Calculated properties

With r2SCAN meta-GGA, we obtain for SnHf4AsN2 [P-6m2] a ⟨V_Bader⟩(Hf) of 13.4 Å3, a ⟨V_Bader⟩(Sn) of 27.1 Å3, a ⟨V_Bader⟩(As) of 21.9 Å3 and a ⟨V_Bader⟩(N) of 12.6 Å3. With r2SCAN+U, we obtain for CoLi4O4 [P-1] a ⟨V_Bader⟩(Li) of 3.1 Å3, a ⟨V_Bader⟩(Co) of 8.9 Å3 and a ⟨V_Bader⟩(O) of 16.6 Å3. Calculations on Zr2Ir3Al9 [Cmcm] with r2SCAN meta-GGA yield a ⟨V_Bader⟩(Zr) of 15.7 Å3, a ⟨V_Bader⟩(Ir) of 37.7 Å3 and a ⟨V_Bader⟩(Al) of 8.5 Å3. With r2SCAN+U, we obtain for BaMnP2O8 [C2/m] a ⟨V_Bader⟩(Ba) of 24.7 Å3, a ⟨V_Bader⟩(Mn) of 6.5 Å3, a ⟨V_Bader⟩(P) of 2.8 Å3 and a ⟨V_Bader⟩(O) of 14.8 Å3. With r2SCAN meta-GGA, we obtain for RuMoB [Pnma] a ⟨V_Bader⟩(Mo) of 12.7 Å3, a ⟨V_Bader⟩(Ru) of 14.3 Å3 and a ⟨V_Bader⟩(B) of 8.0 Å3. With r2SCAN meta-GGA, we obtain for Au5PdMg6 [Immm] a ⟨V_Bader⟩(Mg) of 5.6 Å3, a ⟨V_Bader⟩(Pd) of 26.1 Å3 and a ⟨V_Bader⟩(Au) of 29.2 Å3. With r2SCAN+rVV10, we obtain for Sn3AsTeSe [P21/m] a ⟨V_Bader⟩(Sn) of 23.9 Å3, a ⟨V_Bader⟩(As) of 27.9 Å3, a ⟨V_Bader⟩(Te) of 36.4 Å3 and a ⟨V_Bader⟩(Se) of 30.2 Å3. With r2SCAN meta-GGA, we obtain for Hf5N2 [C2/c] a ⟨V_Bader⟩(Hf) of 18.4 Å3 and a ⟨V_Bader⟩(N) of 11.7 Å3.